DFT results

With rev-vdW-DF2, we obtain for PtSe2 (Pa-3) (remark: doubtful: two programs disagree under rev-vdW-DF2) an energy difference ΔE with respect to the P21/c phase of 33.73 meV/atom.